Crystal; Symmetry; Method; Result
Ca2Pd4BiSb3; P-4m2; r2SCAN; "unit cell volume 231.3 Å³; number of formula units Z 1"
cubic BaSrNiVO₆; F4̄3m, cubic; AM05; unit cell volume (40 atoms) 457.3 Å³
KLi3Br4; Pmn21; r2SCAN; "unit cell volume 469.8 Å³; number of formula units Z 2"
trigonal Ga₂AlAs₃; P3m1, trigonal; PET-MAD-S 1.6 (machine-learned potential); "conventional cell volume 137.1 Å³; number of formula units Z 1; volume per atom 22.85 Å³"